First-principles data

* Y3Ru on amorphous ZrO2: r²SCAN with HSE06 band edges (remark: a learned potential made the glass; doubtful) hole Schottky barrier 4.391 eV
* tetragonal Sr2MgH2O2 in No. 139: HSE06 calculated minimum direct band gap 4.63 eV, calculated density 3.76 g/cm3, energy above the convex hull of competing phases 60 meV per atom
* Ni2Pt8Ge in C2/m: r2SCAN free-carrier plasma frequency 3.36 eV, r.m.s. Fermi speed 2.95 ×10⁵ m/s, resistivity–mean free path product (ρλ) 15.2 ×10⁻¹⁶ Ω m², minimum unscreened plasma frequency 3.25 eV, maximum plasma energy ħω_p 3.54 eV, ρ_0λ along the best axis 14.2 ×10⁻¹⁶ Ω m²
* tetragonal HfTi2Ga in No. 123: r2SCAN colour parameter L* 81, redness (a*) -1, b* value 3, C* (CIELAB color) 3
* amorphous germanium-tellurium (27 at.% Ge and 73 at.% Te): r2SCAN (remark: a learned potential made the glass) ε(0) 26.283
* NaFeO2 in P41212: r²SCAN+U mean atoms-in-molecules (AIM) charge on Na 0.88 e, mean atoms-in-molecules (AIM) charge on Fe 1.78 e, mean atoms-in-molecules (AIM) charge on O -1.33 e
* hexagonal KYS2 in No. 194: PBEsol reciprocal of the direction-averaged inverse hole effective mass 0.660 mₑ, G_VRH 29.12 GPa, Young's modulus (Voigt–Reuss–Hill average) 72.25 GPa, elastic stiffness c11 92.91 GPa, elastic stiffness c12 29.17 GPa
* 3C-SiC channel with a GeO2 dielectric: r²SCAN with hybrid band edges (remark: a learned potential made the glass; this method failed its lab check) conduction band discontinuity ΔE_c (positive if higher in GeO2) 0.73 eV, valence band discontinuity ΔE_v (positive if higher in 3C-SiC) 3.694 eV
* cubic Hf3Ni in No. 223: r2SCAN formation enthalpy 0.0 eV per atom
* tetragonal K3Ag2Br7 in No. 139: r²SCAN+rVV10 absorption cross section per unit volume of a small sphere in water from 400 to 700 nm 11 μm²/μm³, absorption cross section per unit volume of a small sphere in water from 700 to 1350 nm 33 μm²/μm³
* monoclinic FeCoPt4 in No. 11: r2SCAN formation enthalpy -0.2 eV per atom
* monoclinic Pd3Au2Zn2 in No. 12: r2SCAN DOS(E_F) 0.35 per eV per atom